Calculated properties

Task: estimate the r2SCAN with HSE06 band edges result for interstitial O in Sc6WO12 (R-3).
Answer: (2+/1+) level relative to the valence band maximum 0.53 eV, (2+/1+) level's depth below the conduction band minimum 4.12 eV, (1+/0) level relative to the valence band maximum 1.12 eV, (1+/0) level's depth below the conduction band minimum 3.53 eV, (0/2-) level relative to the valence band maximum 1.98 eV and (0/2-) level's depth below the conduction band minimum 2.68 eV

Task: estimate the r²SCAN result for Ni1 Si1 (Fm-3m, No. 225).
Answer: density of states N(E) averaged over approximately E<sub>F</sub> ± 0.2 eV 0.558 states/eV per atom, average Fermi velocity 8.354 10⁵ m/s and E − E(Pnma) 596.0 meV per atom

Q: What does r2SCAN+U give for F3 Ti1 (C2/c, No. 15)?
A: The magnetization M is 0.25 μ_B/atom.

Task: estimate the r2SCAN+rVV10 result for Ru1 Y2 (I4/mmm, No. 139).
Answer: C<sub>11</sub> 173 GPa, C<sub>12</sub> 20.1 GPa, C<sub>13</sub> 33.5 GPa, C<sub>33</sub> 85.4 GPa, C<sub>44</sub> 21.0 GPa and C<sub>66</sub> 20.3 GPa

Task: estimate the r²SCAN result for Al3 Ni1 (P4<sub>2</sub>/n, No. 86).
Answer: spectral width of the indefinite-permittivity range 0.00 eV and average interband contribution to Im(ε) in the 800–2500 nm range 74

Task: estimate the r²SCAN result for 193Ir Mössbauer spectroscopy of Ge3 Ir4 Ta1 Y2 (P-4m2, No. 115).
Answer: mean IS (vs. metallic Ir) 0.41 mm/s

Task: estimate the HSE06 + SOC result for As1 Bi1 Ca4 O1 (I4mm, No. 107).
Answer: intrinsic σ/τ along the a axis at 600 K 1.4e-05 ×10¹⁸ per Ω m s, intrinsic σ/τ along the a axis at 900 K 0.0017 ×10¹⁸ per Ω m s, intrinsic electrical conductivity in the c direction divided by the relaxation time at 600 K 2.2e-06 ×10¹⁸ per Ω m s and intrinsic electrical conductivity in the c direction divided by the relaxation time at 900 K 0.00028 ×10¹⁸ per Ω m s

Q: What does r²SCAN give for Ni2 Pd1 Zn8 (Cmmm, No. 65)?
A: The spectral width of the indefinite-permittivity range is 0.00 eV and the average interband contribution to Im(ε) in the 800–2500 nm range is 31.

Task: estimate the r2SCAN+rVV10 with HSE06 band edges result for MoSeS/ZrSe<sub>2</sub> bilayer (remark: this method failed a lab check: barrier for holes).
Answer: ΔE<sub>v</sub> (ZrSe<sub>2</sub> relative to MoSeS) 0.319 eV

Task: estimate the PET-OMAD-S (machine-learned potential) result for ordered Ge<sub>0.75</sub>Si<sub>0.25</sub>O<sub>2</sub> (Pmmm, No. 47) (remark: without LO-TO splitting).
Answer: highest optical phonon frequency at Γ 849 cm^-1

Task: estimate the r²SCAN result for Ir1 Mn1 Rh1 W1 (Pmmm, No. 47).
Answer: 5d-projected electron count per W site in the occupied bands 4.9, E<sub>F</sub>-referenced center of mass of the occupied W 5d partial DOS -3.43 eV, 3d-projected electron count per Mn site in the occupied bands 5.7, E<sub>F</sub>-referenced center of mass of the occupied Mn 3d partial DOS -2.59 eV, 4d-projected electron count per Rh site in the occupied bands 8.2 and E<sub>F</sub>-referenced center of mass of the occupied Rh 4d partial DOS -3.35 eV

Task: estimate the r2SCAN + SOC result for Ba1 Li2 Mg2 Si2 (R-3m, No. 166) (remark: The undoped crystal's own electrons and holes change the coefficient by 10 μV/K or more up to 10²⁰ per cm³ at 300 K, up to 10²⁰ at 600 K and up to 10²⁰ at 900 K, and the second set's often at heavier doping and lower temperature too. Those values, of which some even have their sign reversed, hang on the overlap, and on giving electrons and holes the same relaxation time. r2SCAN can close a real gap. HSE06 gives these bands no gap).
Answer: thermopower S (undoped, T = 300 K) -19 uV/K, thermopower S (undoped, T = 600 K) -26 uV/K and thermopower S (undoped, T = 900 K) -29 uV/K

Q: What does r2SCAN+rVV10 give for Ba2 Ga1 Ge1 N1 (P2<sub>1</sub>/m, No. 11)?
A: The calculated direct band gap is 0.48 eV.

Task: estimate the r²SCAN result for MgZn7O8 (Cm).
Answer: refractive index for light polarized at θ = 0° from z and φ = 0° from x 2.009, n<sub>b</sub> 2.010 and n<sub>a</sub> 2.024

Q: What does r2SCAN + SOC give for p-type transport in Ba2 S5 Zn1 Zr1 (Cmc2<sub>1</sub>, No. 36) (remark: The undoped crystal's own electrons and holes change the coefficient by 10 μV/K or more up to 10¹⁸ per cm³ at 900 K, and the second set's often at heavier doping and lower temperature too. Those values hang on the gap, and on giving electrons and holes the same relaxation time. r2SCAN usually makes a gap too narrow. HSE06 gives these bands a gap of 1.78 eV)?
A: The Seebeck coefficient S at T = 300 K and doping concentration 1e+18 cm⁻³ is 560 uV/K, the Seebeck coefficient S at T = 300 K and doping concentration 1e+19 cm⁻³ is 366 uV/K and the Seebeck coefficient S at T = 300 K and doping concentration 1e+20 cm⁻³ is 192 uV/K.

Q: What does r2SCAN+rVV10 shifted to the HSE06 gap give for C<sub>18</sub>H<sub>14</sub>BrNO (P2<sub>1</sub>, No. 4)?
A: The principal index of refraction at λ = 589 nm with vibration direction 31° from c is 2.02, the b-axis refractive index at 589 nm is 2.02 and the refractive index n at 23° from [100] (λ = 589 nm) is 2.73.

Q: What does r²SCAN give for Al1 O4 Ta1 (I4<sub>1</sub>md, No. 109)?
A: The C<sub>11</sub> is 469 GPa, the C<sub>12</sub> is 52.0 GPa, the C<sub>13</sub> is 155 GPa, the C<sub>33</sub> is 502 GPa, the C<sub>44</sub> is 136 GPa and the C<sub>66</sub> is 64.1 GPa.

Q: What does WC give for the point defect V<sub>Ge</sub><sup>×</sup> (next to 4 Pt) in Ge4 Ni1 Pt3 Ti4 (Amm2, No. 38) (simulation box of 24 atoms)?
A: The calculated largest energy gap near the Fermi level is 0.203 eV and the calculated gap between the highest occupied and lowest unoccupied levels is 0.000 eV.

Task: estimate the r²SCAN result for Pd1 V5 (Cmmm, No. 65).
Answer: mean atomic volume 13.6 Å^3/atom

Q: What does r2SCAN+rVV10 give for Cl6 Hf1 Hg3 S2 (P2<sub>1</sub>/c, No. 14)?
A: The band center ε_3p − E<sub>VBM</sub> of occupied Cl states is -1.70 eV.

Task: estimate the r2SCAN+rVV10 result for ordered LaTe<sub>0.8</sub>S<sub>0.2</sub> (I4/mmm, No. 139).
Answer: interband imaginary permittivity ε″ at 3 eV 2.3 and interband imaginary permittivity ε″ at 5 eV 9.3

Task: estimate the PBEsol result for Ba3 Mo1 O6 (C2/m, No. 12) ((010) plane strained biaxially by -1%).
Answer: min. optical phonon freq. at Γ (imag. as negative) 37.60 cm^-1, direction-averaged optical dielectric constant 4.969 and polarization-averaged long-wavelength refractive index 2.229

Q: What does PBEsol give for Li1 Ni1 Sc2 (P4/mmm, No. 123) (at the lattice parameters of MgSc<sub>2</sub>Ni)?
A: The density of states N(E) averaged over approximately E<sub>F</sub> ± 0.2 eV is 0.904 states/eV per atom and the average Fermi velocity is 2.833 10⁵ m/s.

Q: What does r²SCAN give for the (103) surface of Ti3CO2 (Fddd)?
A: The specific surface energy is 1.47 J/m2.

Q: What does r²SCAN give for Mg2RhSb (Fm-3m)?
A: The mean atomic volume is 18.3 Å^3/atom.

Q: What does r²SCAN give for C1 Fe2 P1 Y1 (Cmcm, No. 63)?
A: The nearest-neighbour Fe–C distance is 1.83 Å, the nearest-neighbour Fe–P distance is 2.36 Å and the nearest-neighbour Y–C distance is 2.53 Å.

Q: What does r²SCAN give for Fe1 N1 Ni1 (P4/mmm, No. 123)?
A: The volume magnetization μ<sub>0M</sub> is 1.15 T and the spin polarisation at the Fermi level is -24 %.

Q: What does r²SCAN give for Pd1 Pt4 Si3 Sr2 (P-4m2, No. 115)?
A: The bulk elastic modulus is 128 GPa.

Task: estimate the r2SCAN shifted to the HSE06 gap result for Cs2 F6 Ti1 (P-3m1, No. 164).
Answer: n(E ⊥ c) at 589 nm 1.57 and refractive index n in the crystallographic c direction at λ = 589 nm 1.55

Task: estimate the r²SCAN result for ordered Mg<sub>0.75</sub>Hg<sub>0.25</sub>Se (R-3m, No. 166).
Answer: CBM effective mass 0.28 m0

Task: estimate the HSE06 result for the point defect Br<sub>Se</sub> in P1 S1 Se3 Y1 (P-1, No. 2) (Wyckoff 2i, at 0.43 0.26 0.38 in direct coordinates).
Answer: (1+/0) level relative to the valence band maximum 1.33 eV, (1+/0) level's depth below the conduction band minimum 0.82 eV, (0/1-) level relative to the valence band maximum 1.36 eV and (0/1-) level's depth below the conduction band minimum 0.79 eV

Task: estimate the PET-OMAD-S (machine-learned potential) result for Ti2WC2Si (P63mc).
Answer: enthalpy of formation -0.69 eV per atom